Compound  Space group  Functional  Result
BaLa5In4  P4/mmm  r²SCAN  interband ε2 (0.5 eV) 47; interband ε2 (0.75 eV) 51; interband ε2 (1 eV) 55; interband ε2 (1.25 eV) 43; interband ε2 (1.5 eV) 27; interband ε2 (2 eV) 16
Y3AuIn3Ge2  P-62m  r²SCAN  interband ε2 (3 eV) 16; interband ε2 (5 eV) 6.0
cubic AgSnSr₂  Fm3̄m  r²SCAN  interband ε2 (3 eV) 8.4; interband ε2 (5 eV) 4.3
trigonal TbH₃ (terbium trihydride)  P3̄c1  r²SCAN  interband ε2 (0.5 eV) 0.00; interband ε2 (0.75 eV) 0.00; interband ε2 (1 eV) 0.00; interband ε2 (1.25 eV) 0.00; interband ε2 (1.5 eV) 0.00; interband ε2 (2 eV) 0.70
orthorhombic Ga₂LaRh  Cmcm  r²SCAN  interband ε2 (0.5 eV) 63; interband ε2 (0.75 eV) 36; interband ε2 (1 eV) 27; interband ε2 (1.25 eV) 23; interband ε2 (1.5 eV) 23; interband ε2 (2 eV) 21
orthorhombic InPtSr₂  Amm2  r²SCAN  interband ε2 (0.5 eV) 53; interband ε2 (0.75 eV) 37; interband ε2 (1 eV) 21; interband ε2 (1.25 eV) 15; interband ε2 (1.5 eV) 14; interband ε2 (2 eV) 7.8
rhombohedral CaCuNiSi  R3m  r²SCAN  interband ε2 (3 eV) 7.5; interband ε2 (5 eV) 5.1
orthorhombic Al₃Au₅Sr₂  Ibam  r²SCAN  interband ε2 (0.5 eV) 130; interband ε2 (0.75 eV) 71; interband ε2 (1 eV) 41; interband ε2 (1.25 eV) 27; interband ε2 (1.5 eV) 23; interband ε2 (2 eV) 14
hexagonal Au₂BiSbSr₂  P6̄m2  r²SCAN+rVV10  interband ε2 (3 eV) 13; interband ε2 (5 eV) 5.9
Ti3Nb3Pt2  R32  r²SCAN  interband ε2 (3 eV) 13; interband ε2 (5 eV) 13
hexagonal Bi₂Hf₃RhZr₃  P6̄2m  r²SCAN  interband ε2 (3 eV) 13; interband ε2 (5 eV) 12
cubic AuS₈Ti₄  F4̄3m  r²SCAN  interband ε2 (0.5 eV) 4.9; interband ε2 (0.75 eV) 9.1; interband ε2 (1 eV) 10; interband ε2 (1.25 eV) 12; interband ε2 (1.5 eV) 12; interband ε2 (2 eV) 9.6